| Compound | Space group | Theory | Result |
|---|---|---|---|
| Pb4Se3S | P4/mmm, #123 | r2SCAN+rVV10 | volume of the unit cell 226.2 Å³; number of formula units Z 1; volume per atom 28.28 Å³ |
| MgSc2In3 | P2/m, #10 | PET-OMAD-S (machine-learned potential) | unit-cell volume 129.8 Å³; number of formula units Z 1 |
| IrPt8Ga7Sn8 | F-43m, #216 | r²SCAN | cell volume (Z = 4) 1909 Å³ |
| KAg2SbS4 | I-42m, #121 | optB88-vdW | unit cell volume (16 atoms) 405.8 Å³ |
| CdSn5Te5S | Cm, #8 | GGA-PBEsol | unit-cell volume (24 atoms) 709.8 Å³ |
| Ca2HgBr6 | C2/m, #12 | rVV10 | unit-cell volume (18 atoms) 566.3 Å³ |
| Hf3RhNi2Al3 | P-62m | r2SCAN-L | unit cell volume 143.9 Å³; number of formula units Z 1; volume per atom 15.99 Å³ |
| Mg2Cd3Se5 | I-4m2, #119 | r²SCAN | cell volume (20 atoms) 555.6 Å³ |
| Ag2GeS3 | Imm2, #44 | LDA | unit cell volume (Z = 2) 251.7 Å³; volume per atom 20.97 Å³ |
| HfTiBr4 | Pmmn | r2SCAN+D4 | unit-cell volume 287.2 Å³; number of formula units Z 2 |
| Nb3Ir | Pm-3n, #223 | PET-MAD-S 1.6 (machine-learned potential) | unit cell volume (8 atoms) 136.6 Å³; volume per atom 17.08 Å³ |
| CoIrZn6 | Pmm2, #25 | r²SCAN | unit cell volume 105.8 Å³; number of atoms in the cell 8 |
| CuGaSiTe4 | I-4, #82 | HSE | unit cell volume 417.8 Å³; number of formula units Z 2; volume per atom 29.84 Å³ |
| BiInO3 (bismuth indate) | Pnma, #62 | MACE-MPA-0 (machine-learned potential) | cell volume V 283.8 Å³; number of formula units Z 4 |
| Co4PtCu4 | I4/mmm | GGA-PBEsol | conventional cell volume (Z = 2) 205.6 Å³ |
| zinc blende niobium nitride | - | GGA-PBEsol | cell volume V 105.1 Å³; number of formula units Z 4 |